First-principles data

Within r²SCAN with HSE06 band edges, a missing O atom in TiGe$_2$O$_6$ in C2/c, monoclinic (site 8f at 0.13 0.52 0.44, in the growth that favours it most) is found to have a formation energy with Fermi level in mid gap of -0.19 eV.

Cl on O's site in La2SiO5 in C2/c (site 8f at 0.02 0.09 0.89, in the growth that favours it most) was studied in r²SCAN with HSE06 band edges (remark: further charges may be stable), where its formation energy with Fermi level in mid gap equals 0.06 eV.

Within r²SCAN+rVV10 with HSE06 band edges, O incorporated on the S sublattice in 3R-tungsten(IV) sulfide (site 3a at 0 0 0.25, in the growth that favours it most) is found to have a formation energy with Fermi level in mid gap of 0.45 eV.

Within r²SCAN with HSE06 band edges, a N interstitial in wurtzite-derived Mg$_2$SbN$_3$ in Cmc2$_1$, orthorhombic (in equilibrium with the phases into which the crystal would decompose) (remark: further charges may be stable) is found to have a formation energy with Fermi level in mid gap of 3.39 eV.

Within r²SCAN+rVV10 with HSE06 band edges, In incorporated on the Cd sublattice in Cd$_2$HgS$_3$ in Cc, monoclinic (site 4a at 0.5 0.08 0.5, in the growth that favours it most) is found to have a formation energy with Fermi level in mid gap of -0.37 eV.

An O interstitial in layered perovskite lanthanum dititanate in P2$_1$, monoclinic (in the growth that favours it most) was studied in r²SCAN with HSE06 band edges, where its formation energy with Fermi level in mid gap equals 1.87 eV.

Within r²SCAN with HSE06 band edges, Zr incorporated on the Tb sublattice in Bi$_2$TbO$_4$Br in P4/mmm, tetragonal (in the growth that favours it most) is found to have a formation energy with Fermi level in mid gap of -0.64 eV.

A H interstitial in CuYS$_2$ in Pnma, orthorhombic (in the growth that favours it most) was studied in r²SCAN with HSE06 band edges, where its formation energy with Fermi level in mid gap equals 1.64 eV.